## substitutional In on the Ga site at the Pd(001)/GaN(0001) interface, 1.42×10¹⁴ per cm²
HSE06 results
remark: the cell has a built-in field; an idealized interface; the same calculation in r2SCAN failed its lab check on Si and Ge
Schottky barrier height for electrons: 1.94 eV
Schottky barrier height to p-type material, φBp: 1.25 eV

## Ca3La3(BO3)5 in P63mc
r²SCAN results
average on-site force constant of Ca: 160 N/m
average on-site force constant of La: 182 N/m
average on-site force constant of B: 614 N/m
average on-site force constant of O: 301 N/m

## antigorite (Mg₄₈Si₃₄O₈₅(OH)₆₂)
revPBE+D3 results
cell volume per atom: 10.0 Å3/atom

## Mg₁₄MnBi in Amm2, orthorhombic
r²SCAN results
magnitude of the Bi quadrupole coupling constant: 130 MHz
highest pure quadrupole resonance frequency of bismuth: 20.9 MHz

## Sc₃SeS₃ in I4₁32, cubic, neutral missing scandium atom, Sc-rich
r²SCAN results
E_f (unrelaxed): 3.06 eV
change in total magnetic moment: 0.0 μB

## Au(001)–Li₂CO₃(001) interface
r2SCAN+rVV10 results
remark: this method failed a lab check: a work of adhesion's change between two substrates
work of separation W_sep: 0.43 J/m2
min(W_sep, 2γ_metal): 0.43 J/m2
θc: 134 deg

## Ba₂BN₂F in Pnma, orthorhombic, fluorine antisite on the nitrogen site, site 4c at 0.31 0.25 0.74
DD-RSH-CAM results
(0/+2) charge transition level above the VBM: 1.71 eV
(0/+2) charge transition level below the CBM: 3.13 eV
(−1/0) charge transition level above the VBM: 4.18 eV
(−1/0) charge transition level below the CBM: 0.66 eV
(−2/−1) charge transition level above the VBM: 4.52 eV
(−2/−1) charge transition level below the CBM: 0.32 eV

## Hf₃SnO₈ in P2, monoclinic
HSE06 results
theoretical direct band gap: 5.63 eV
theoretical Eg (with SOC): 5.51 eV

## Ca₃ZnO₄ in P4/mmm, tetragonal
r²SCAN results
B/G ratio: 1.55
longitudinal elastic wave velocity (vl): 7.53 km s⁻¹
shear-wave speed cs: 4.43 km s⁻¹
average speed of sound: 4.91 km s⁻¹
Debye characteristic temperature: 625 K
glass limit of κ_lat: 1.7 W m⁻¹ K⁻¹

## Mo₃Fe₂N in P4₁32, cubic
r²SCAN results
Fermi-level density of states: 0.68 per eV per atom

## TaMnFeAl in F4̄3m, cubic
r²SCAN results
average volume of tantalum atoms by Bader partitioning: 16.4 Å3
average volume of manganese atoms by Bader partitioning: 14.7 Å3
average volume of iron atoms by Bader partitioning: 15.5 Å3
average volume of aluminum atoms by Bader partitioning: 10.7 Å3

## SiCl3 in R-3, at 0.5 GPa
r2SCAN+D3(BJ) results
50th-percentile optical transition energy: 10.17 eV